Simulation summary

formula & symmetry & method & remark & result \\
\hline
Cu2CdGeSSe3 & No. 8 & PET-OMat-S (machine-learned potential) & - & unit cell volume (Z = 2) 366.6 Å³ \\
SnVAsO6 & No. 149 & r2SCAN & not the ground state & unit-cell volume (Z = 1) 93.61 Å³ \\
trirutile magnesium ditantalate & - & r2SCAN+rVV10 & - & unit-cell volume 203.6 Å³; number of atoms in the cell 18 \\
ZnInGeAs3 & Cm & PBEsol & - & cell volume V (12 atoms) 291.5 Å³ \\
CoNi5Cu10 & Cmmm & r2SCAN & - & unit cell volume 355.7 Å³; number of atoms in the cell 32 \\
Li5ThO5 & No. 12 & r2SCAN & - & unit-cell volume 266.2 Å³; number of formula units Z 2 \\
BaTi2Se5 & P-1 & r2SCAN & - & conventional cell volume 454.9 Å³; number of formula units Z 2 \\
Y4RuPd2 & No. 166 & r2SCAN & - & volume of the conventional unit cell (hexagonal axes, Z = 3) 492.9 Å³; volume per atom 23.47 Å³ \\
KCu4O3 & No. 123 & SCAN & - & cell volume V (8 atoms) 106.6 Å³ \\
CaSiP2O8 & No. 15 & r2SCAN & - & unit cell volume 528.9 Å³; number of atoms in the cell 48; volume per atom 11.02 Å³ \\
WO3 & P-421m & r2SCAN & - & unit cell volume (Z = 4) 224.3 Å³ \\
LaIr3B2 & P6/mmm & revTPSS & - & conventional cell volume 81.90 Å³; number of formula units Z 1; volume per atom 13.65 Å³ \\